First-principles data

| formula | space group | system | method | remark | result | measured |
|---|---|---|---|---|---|---|
| Er2Cu(SO4)2(TeO3)2 | P-1 | - | r2SCAN+U | - | mean field temperature without 4f moments 6.6 K; Curie Weiss temperature without 4f moments -6.5 K; magnon bandwidth 3.4 meV; fastest magnon speed 2.6 km/s; slowest magnon speed 0.09 km/s | - |
| Mg2CuGa | Cmcm | - | r2SCAN | - | wavelength (dip in reflectance) 610 nm; reflectance (dip in reflectance) 65 % | - |
| Rh8Pt2Sn | C2/m | - | r2SCAN | - | interband ε2 (0.5 eV) 258; interband ε2 (0.75 eV) 147; interband ε2 (1 eV) 94; interband ε2 (1.25 eV) 62; interband ε2 (1.5 eV) 46; interband ε2 (2 eV) 27 | - |
| MnGaTaO6 | P4_2nm | at 600 K | r2SCAN+U | - | cubic forces at classical thermal displacements percent of harmonic 19; four phonon percent of heat carrying phonons scattering 8; tunnelling percent of conductivity 15 | - |
| Cu2YMnSe4 | I-42m | - | PBEsol+DMFT | - | largest lasting moment of a d shell in the paramagnet 4.146 μB; largest instantaneous moment of a d shell 4.236 μB | - |
| Sc6IrAg5 | Cmmm | - | r2SCAN | - | electrons per atom (filled shells, Sc 3d) 1.9; band centre from the Fermi level (filled shells, Sc 3d) -1.97 eV; electrons per atom (filled shells, Ir 5d) 8.1; band centre from the Fermi level (filled shells, Ir 5d) -2.89 eV; electrons per atom (filled shells, Ag 4d) 9.7; band centre from the Fermi level (filled shells, Ag 4d) -5.38 eV | - |
| Tl2CaUTe4 | P2/m | - | r2SCAN+rVV10 | - | nearest neighbours (U–Te) 3.04 Å; nearest neighbours (Ca–Te) 3.16 Å; nearest neighbours (Tl–Te) 3.38 Å | - |
| AlAsS4 | I222 | - | r2SCAN+rVV10 | - | mean Bader charge (Al) 2.35 e; mean Bader charge (As) 1.19 e; mean Bader charge (S) -0.89 e | - |
| B1 calcium sulfide | - | - | r2SCAN+rVV10 | - | calculated least direct gap 3.58 eV | smallest direct gap 5.34 eV (NaCl type, single crystal, 2 K, direct gap at X point) |
| GeSi4C4Sn | I-4 | - | LAK | doubtful: it includes the strain energy of another functional's geometry | formation energy 0.20 eV per atom | - |
| Co8O2(AsO6)(AsO4)2 | C2/m | - | r2SCAN+U | - | nearest neighbours (As–O) 1.69 Å; nearest neighbours (Co–O) 2.04 Å | - |
| TiV4W | F-43m | -2% biaxial strain in the (001) plane | TM | - | volume 14.1 Å³ per atom | - |
| P4O6S | P2_1/c | - | r2SCAN+rVV10 | - | formation energy -1.56 eV per atom | - |
| HfZrGe2O8 | I-4m2 | +1.5% biaxial strain in the (100) plane | PBEsol | - | lowest optical phonon at the zone centre (negative if imaginary) 119.5 cm⁻¹; mean electronic relative permittivity 4.490; long-wavelength refractive index (mean over directions) 2.119 | - |
| KTaTe2 | P6_3/mmc | - | HSE06 | - | calculated band gap 1.01 eV | - |
| Ca3C3Se | P-6m2 | - | r2SCAN shifted to the HSE06 gap | - | refractive index at long wavelengths 2.33; electronic permittivity 5.43; refractive index at 589 nm 2.55; birefringence at long wavelengths 0.549; birefringence at 589 nm 0.856; onset of direct absorption at 1 per μm 2.77 eV | - |